According to r²SCAN, Cr$_{2}$OsO$_{6}$ (No. 136) has a shear elastic modulus of 112 GPa and an E of 292 GPa.